Calculations on Co2GeTe5 (P6_3/mmc) with r²SCAN+rVV10 (remark: the magnetic order is undecided) yield a net magnetic moment of 0.00 μB per formula unit.